Computed values

r2SCAN+rVV10 gives WMoS₄ (P6̄m2, no. 187) a unit-cell volume of 108.6 Å³ and a number of atoms in the cell of 6.
PET-OMat-S (machine-learned potential) gives In₄GaPAs₄ (Imm2, no. 44) a unit cell volume of 555.4 Å³, a number of formula units Z of 2 and a volume per atom of 27.77 Å³.
DFT (r2SCAN) gives Sc₃Y₂Al₂N₇ (R3̄m, no. 166) a volume of the conventional unit cell (hexagonal axes, Z = 3) of 478.6 Å³.
PBE+D3(BJ) gives In2SeTe (Cm) a cell volume of 257.9 Å³, a number of atoms in the cell of 8 and a volume per atom of 32.24 Å³.
r2SCAN+rVV10 gives C₅H₃Cl₂HgI₂N (C2/c, no. 15) a unit cell volume (112 atoms) of 2134 Å³ and a volume per atom of 19.05 Å³.
PET-MAD-S 1.6+D3(BJ) (machine-learned potential) gives SnTiSSe₃ (P3m1, no. 156) a conventional cell volume of 139.8 Å³ and a number of atoms in the cell of 6.
DFT (r2SCAN) gives LiPTeO₆ (Imma, no. 74) a unit cell volume of 414.0 Å³ and a number of formula units Z of 4.
HSE06+D3 predicts that ZnIn₂Te₂O₁₀ (Pbcn, no. 60) has a cell volume (Z = 4) of 684.6 Å³.
optB88-vdW gives BeZnSi₂As₄ (I4̄, no. 82) a volume of the conventional unit cell (16 atoms) of 332.6 Å³.
SevenNet-0 (machine-learned potential) gives Sn₄As₃Se (Cmmm, no. 65) a volume of the unit cell (Z = 2) of 402.7 Å³.
DFT (PBEsol) gives Hg₃SeTe₂ (P3̄m1, no. 164) a volume of the unit cell of 154.3 Å³, a number of formula units Z of 1 and a volume per atom of 25.72 Å³.
DFT (r2SCAN) predicts that wurtzite-stannite Cu₂ZnGeS₄ has a cell volume V of 296.5 Å³, a number of atoms in the cell of 16 and a volume per atom of 18.53 Å³.
r2SCAN+U predicts that V₃MoO₆ (R3, no. 146) has a cell volume V (hexagonal axes) of 318.0 Å³ and a number of atoms in the cell of 30.
MACE-MPA-0 (machine-learned potential) gives Sr₃Hf₂SnO₉ (P4/mmm, no. 123) a volume of the unit cell of 211.0 Å³, a number of atoms in the cell of 15 and a volume per atom of 14.07 Å³.
hybrid DFT (HSE06) predicts that CaOs2Al3 (P4/mmm) has a unit cell volume (Z = 1) of 99.08 Å³.
DFT (r2SCAN) gives VPd₁₁ (Cmmm, no. 65) a volume of the unit cell of 352.4 Å³ and a number of formula units Z of 2.
PET-OMAD-S (machine-learned potential) gives Ga₃AlSb₄ (Cc, no. 9) a unit cell volume (32 atoms) of 917.4 Å³ and a volume per atom of 28.67 Å³.
hybrid DFT (HSE06) gives Sr2HgSn (Fm-3m) a volume of the unit cell (16 atoms) of 530.4 Å³.
DFT (PBEsol) predicts that LaGaO3 (C2/m) has a unit cell volume of 296.2 Å³ and a number of atoms in the cell of 20.
DFT (r2SCAN) gives PrGa₂ (P6/mmm, no. 191) a conventional cell volume of 68.79 Å³, a number of atoms in the cell of 3 and a volume per atom of 22.93 Å³.
PET-MAD-S 1.6 (machine-learned potential) gives AgSe (F-43m) a volume of the conventional unit cell (Z = 4) of 205.4 Å³ and a volume per atom of 25.67 Å³.
DFT (PBE) gives CsAu₃Se₂ (P3̄m1, no. 164) a volume of the unit cell of 207.7 Å³, a number of formula units Z of 1 and a volume per atom of 34.62 Å³.
DFT (PBEsol) predicts that SrAlPt₂Ga₄ (Amm2, no. 38) has a cell volume of 289.8 Å³ and a number of atoms in the cell of 16.
r2SCANh predicts that BaGa₂GeSe₆ (P1, no. 1) has a unit cell volume (10 atoms) of 272.2 Å³.